DFT (r2SCAN) run on Zn₆S₃Se₂Te in R3m finished: electron band mass = 0.16 m_0
hybrid DFT (HSE06) run on Ca₅Si₂N₆ in C2/c finished: phonon thermal conductivity along a at room temperature from the BTE with HSE06 force constants = 2.66 W m-1 K-1, phononic thermal conductivity κ_ph parallel to the crystallographic b axis at room temperature from the BTE at the HSE06 level = 2.14 W m-1 K-1, lattice thermal conductivity along the c axis at room temperature (BTE, HSE06) = 2.11 W m-1 K-1, Λ_50 at room temperature (phonon BTE, HSE06) = 3.3 nm, isotropic average of κ_l at room temperature in the absence of isotopic disorder (HSE06 Boltzmann transport calculation) = 2.31 W m-1 K-1, fractional four-phonon scattering rate Γ_4/Γ_tot of heat-carrying phonons at room temperature from the HSE06 Boltzmann transport equation (BTE) = 18.8 %
DFT (r2SCAN) run on NpOsSi in Pnma finished: density of states at the Fermi energy = 0.64 per eV per atom
DFT (r2SCAN) run on Ca₃LaZn₈ in P3m1 finished: unscreened Drude plasma energy = 3.67 eV, minimum Drude plasma frequency over polarization directions = 2.67 eV, lowest plasmon energy = 11.46 eV, localized surface plasmon resonance quality factor −ε_1/ε_2 at 633 nm = 0.68, solar-weighted absorptance of an optically thick sample = 32 %, visible transmittance T_vis at a film thickness of 10 nm = 23 %
HSE06 + spin-orbit coupling run on Ba₃Mo₂O₉ in R-3c, electron carriers finished: Seebeck coefficient at 600 K and a carrier concentration of 1e+18 cm⁻³ = -767 μV K⁻¹, Seebeck coefficient at 600 K and a carrier concentration of 1e+19 cm⁻³ = -568 μV K⁻¹, Seebeck coefficient at 600 K and a carrier concentration of 1e+20 cm⁻³ = -369 μV K⁻¹, Seebeck coefficient at 600 K and a carrier concentration of 1e+21 cm⁻³ = -169 μV K⁻¹
SevenNet-0 (machine-learned potential) run on AlIn₂GaP₃Sb in Pm finished: enthalpy of formation = -0.3 eV atom⁻¹
DFT (r2SCAN) run on Zr2InC MAX phase in P63/mmc finished: perceptual lightness L* = 76, CIELAB a* = -3, CIELAB b* = 4, CIELAB chroma C* = 5
DFT (r2SCAN) run on LaRh₃In₂ in P6/mmm finished: elastic stiffness C11 = 197 GPa, elastic stiffness C12 = 90.2 GPa, elastic stiffness C13 = 82.0 GPa, elastic stiffness C33 = 211 GPa, elastic stiffness C44 = 50.6 GPa
DFT (r2SCAN) run on TiNbGe in P-62m finished: Nb NQCC (absolute value) = 29.7 MHz, highest nuclear quadrupole resonance frequency of niobium = 4.59 MHz
r2SCAN+U shifted to the HSE06 gap run on Co2Mn3Cr(PO4)6 in P1 finished: 589 nm refractive index for polarization 35° off the c-axis = 2.06, refractive index at 589 nm in a direction 34° from the a axis = 2.14, index of refraction at 589 nm for light polarized almost perpendicular to the ac-plane = 2.20
DFT (r2SCAN) run on CrMnRu in Imma finished: occupation n_3d per Cr atom = 5.1, DOS-weighted average of E − E_F over occupied Cr 3d states = -2.62 eV, occupation n_3d per Mn atom = 5.8, DOS-weighted average of E − E_F over occupied Mn 3d states = -2.65 eV, occupation n_4d per Ru atom = 7.3, DOS-weighted average of E − E_F over occupied Ru 4d states = -2.82 eV
r2SCAN+rVV10 run on Na(NO₃)₂(O₂) in P-1 finished: energy above the convex hull = 65 meV/atom, cohesive energy per atom = 3.54 eV atom⁻¹, density ρ = 2.19 g/cm3